With r2SCAN, we obtain for tetragonal K2YScTe8 in P422 a cell volume (Z = 1) of 402.1 Å³ and a volume per atom of 33.51 Å³. Calculations on monoclinic RbTi(SO4)2 in C2/m with r2SCAN yield a cell volume (Z = 2) of 380.6 Å³. With MACE-MPA-0 (machine-learned potential), we obtain for hexagonal RbBaP in P63/mmc a unit cell volume (Z = 2) of 198.1 Å³. With MACE-MPA-0 (machine-learned potential), we obtain for tetragonal MnFe3 in P4/mmm a unit cell volume (Z = 1) of 45.87 Å³ and a volume per atom of 11.47 Å³. With r2SCAN, we obtain for trigonal Y6Co13Cu5 in P-3m1 a cell volume V (24 atoms) of 355.9 Å³. Calculations on trigonal Pt2AgGa2 in P-3m1 with PET-OMat-S (machine-learned potential) yield a cell volume V of 88.88 Å³ and a number of atoms in the cell of 5. With HSE06, we obtain for hexagonal UGa in P-6m2 (remark: doubtful) a cell volume (Z = 1) of 38.69 Å³. Calculations on B2 AuMg in Pm-3m with PET-OMAD-S (machine-learned potential) yield a unit-cell volume (2 atoms) of 34.46 Å³ and a volume per atom of 17.23 Å³. With PBE+U, we obtain for Ba4La2Co6O13 in Fmmm a unit-cell volume (100 atoms) of 1519 Å³ and a volume per atom of 15.19 Å³. With HSEsol+SOC, we obtain for Hf2Pd3Ag in P4mm a unit cell volume of 100.6 Å³ and a number of atoms in the cell of 6. With r2SCAN+rVV10, we obtain for tetragonal Ba2Cu6P5 in I4/mmm a unit cell volume (Z = 2) of 460.7 Å³. Calculations on tetragonal ZrPtCu2 in P4/mmm with SCAN yield a volume of the unit cell (4 atoms) of 60.13 Å³ and a volume per atom of 15.03 Å³.